Simulation summary

r2SCAN+rVV10 predicts that Hf2Ni3 in Cmce, no. 64 has a cell volume V of 293.2 Å³ and a number of formula units Z of 4.

PBE+D3(BJ) predicts that AlB7N6As2 in Pm has a cell volume V (Z = 1) of 195.8 Å³.

r2SCAN+SOC gives Pt2GeBi in Pbcm, no. 57 a volume of the unit cell (16 atoms) of 320.9 Å³.

r2SCAN meta-GGA predicts that BaZnO2 in Pnma, no. 62 has a unit-cell volume of 253.6 Å³ and a number of formula units Z of 4.